Y₆CTe₃Se₂ [C2/m, monoclinic] by r2SCAN+rVV10 -> shear modulus of elasticity 46.8 GPa, modulus of elasticity 117 GPa, Poisson's ratio 0.25, D_calc 6.01 g/cm^3, bulk modulus of elasticity 76.7 GPa, A^U 0.71
beta-niobium oxynitride, F_O by HSE06 -> trap level E_t − E_v (+1/0) 2.74 eV, trap depth E_c − E_t (+1/0) 0.02 eV
ZnBeSe₂ [P4̄m2, tetragonal], (001) surface plane, terminated by half a layer of Zn, with Se beneath by r2SCAN -> depth of empty surface states below the conduction band minimum 0.22 eV, average surface stress (f_xx + f_yy)/2 (positive in tension) -0.5 N/m
Mg₂Ag₇In₂ [Imm2, orthorhombic] by r2SCAN -> CIE L* 90, a* -1, CIELAB b* 2, CIELAB chroma C* 3
In₄GaSn [P4/mmm, tetragonal] by r2SCAN -> CIE L* 95, a* -1, CIELAB b* -2, CIELAB chroma C* 2
amorphous Zn41In28Sn24W7 oxide by r2SCAN+rVV10 (remark: a learned potential made the glass) -> material density 6.402 g/cm^3, modulus of elasticity 87.601 GPa, cation coordination number (mean) 5.119, bond length (mean) 2.052 Å, energy of formation -1.747 eV per atom
YRhB₄ [Pbam, orthorhombic] by r2SCAN -> compression modulus 220 GPa
Ca₂NiRhZn [Imm2, orthorhombic] by r2SCAN -> unscreened Drude plasma frequency ħω_p 4.18 eV, minimum unscreened ħω_p over polarizations 3.47 eV, first (lowest) plasmon energy 7.51 eV, Q_LSP (−ε′/ε″) at 633 nm 0.14, solar absorptivity of the opaque material 44 %, light transmittance τ_v of a 10 nm layer 33 %
silver(111) in contact with calcium tungstate (001) (scheelite structure) by r2SCAN+rVV10 (remark: this method failed a lab check: a work of adhesion's change between two substrates) -> ideal work of separation 0.490 J/m², work of adhesion (capped at twice the metal surface energy) 0.487 J/m², contact angle 127 degrees
Ti₄VCo₂B₁₂ [Immm, orthorhombic] by r2SCAN -> enthalpy of formation -0.86 eV per atom
CH5N5O [Fdd2] by r2SCAN+rVV10 -> electron occupation of the 2p subshell per carbon atom 1.9, centre of gravity of the occupied C 2p states with respect to the top of the valence band -6.57 eV, electron occupation of the 1s subshell per hydrogen atom 0.5, centre of gravity of the occupied H 1s states with respect to the top of the valence band -7.80 eV, electron occupation of the 2p subshell per oxygen atom 4.8, centre of gravity of the occupied O 2p states with respect to the top of the valence band -3.15 eV
YCoGe₂ [Cmcm, orthorhombic] by PBEsol+DMFT at 600 K with a fixed double counting -> magnetic-ion character at the poorer band edge in DMFT, set to 0 if gapless or if a wide band determines the gap 0.00 %
alpha-quartz SiO2 [P3221], C on Si's site next to S on O's site by PBE0 (remark: C_Si–S_O(-2) can rearrange into a lower defect; some electrons of C_Si–S_O(-2) may be the host's own; C_Si–S_O can rearrange into a lower defect; the host may rearrange around C_Si–S_O(-2)) -> trap level E_t − E_v (-1/-2) 7.68 eV
Cr2TiSe4 [C2/m] by r2SCAN + SOC -> magnetocrystalline anisotropy field μ₀H_A 0.47 T, hardness parameter κ 0.60, upper bound on (BH)_max 85 kJ/m³, spin magnetization 0.66 T
NiMn₂O₆ [P3̄1m, trigonal] by r2SCAN+U+rVV10 -> local magnetic moment on Ni 0.20 μ_B, local magnetic moment on Mn 2.66 μ_B, local magnetic moment on O -0.05 μ_B
Cs2BaCd2O4 [C2/m] by r2SCAN+rVV10 (remark: doubtful: it includes the strain energy of another functional's geometry) -> enthalpy of formation -1.67 eV per atom
La₃SnO [Cmmm, orthorhombic] by r2SCAN+rVV10 -> shear modulus of elasticity 34.0 GPa, modulus of elasticity 87.0 GPa, Poisson's ratio 0.28, D_calc 7.04 g/cm^3, bulk modulus of elasticity 64.7 GPa, A^U 0.29
TiV2O4 [Fd-3m], start: r²SCAN by spin-polarised G₀W₀@r2SCAN (with PBEsol+U's spin-orbit coupling added) -> E_g (r²SCAN+G₀W₀+SOC) 1.22 eV, CBM exchange splitting Δ_ex (G₀W₀/r²SCAN + SOC) 0.00 eV, energy of the lowest unoccupied d level above the conduction band minimum (G0W0 on r2SCAN, with SOC) 0.00 eV
CsNiFe₂Cl₈ [C2/m, monoclinic] by r2SCAN+U+rVV10 -> magnetization M 0.58 μB/atom
MgMnP [P4/nmm, tetragonal] by r2SCAN -> Mn-3d N(E_F) per eV per Mn atom 0.73, P-3p N(E_F) per eV per P atom 0.19
Ba₂MgAg₆Zn [C2/m, monoclinic] by r2SCAN -> V_zz(Ba) -4.03 ×10²¹ V/m², EFG asymmetry parameter η at the Ba site 0.73, magnitude of C_Q(Ba) 23.0 MHz, maximum barium nuclear quadrupole resonance (NQR) frequency 12.5 MHz, V_zz(Mg) -1.93 ×10²¹ V/m², EFG asymmetry parameter η at the Mg site 0.00
Cd₃Mg₂SeTe₄ [I4̄m2, tetragonal], at p = 4 GPa by HSE06 -> calculated energy band gap 2.17 eV
Hf₄GaP [P4/mcc, tetragonal] by r2SCAN -> avg. Im ε_inter for λ from 800 to 2500 nm 31
P-3m1 CaCd2As2(10-11) on Fm-3m PbS(100) by r2SCAN+rVV10 with HSE06 band edges -> barrier height for holes going from CaCd₂As₂ to PbS 0.447 eV, barrier height for electrons going from PbS to CaCd₂As₂ 0.909 eV
SrYMnS4 [P-1] by r2SCAN -> normalized volume derivative of the magnetic moment, (V/M)(dM/dV) 0.16, bulk modulus of elasticity 41.2 GPa
BaAuIn₃ [I4mm, tetragonal] by r2SCAN -> density of states at the Fermi level with spin-orbit coupling 0.39 per eV per atom
RbAlSiO₄ [Pna2₁, orthorhombic], Al_Si by r2SCAN with HSE06 band edges (remark: further charges may be stable) -> number of singly occupied orbitals in the 0 charge state 1, number of singly occupied orbitals in the -1 charge state 0.00
Cs₂CoPt₂Se₄ [Fmmm, orthorhombic] by r2SCAN+rVV10 -> magnetization M 0.00 μB/atom
CuZn₂MnS₄ [I4̄2m, tetragonal] by r2SCAN -> compression modulus 75 GPa
KCO [I4/mmm, tetragonal] by HSE06 -> calculated energy band gap 3.61 eV
Zr₄C₂ON [P2/m, monoclinic] by r2SCAN -> elastic tensor component C11 434 GPa, elastic tensor component C12 123 GPa, elastic tensor component C13 136 GPa, elastic tensor component C22 446 GPa, elastic tensor component C23 135 GPa, elastic tensor component C33 401 GPa
LiRhSSe [R3m, rhombohedral] by PBEsol -> min. optical phonon freq. at Γ (imag. as negative) 146.9 cm^-1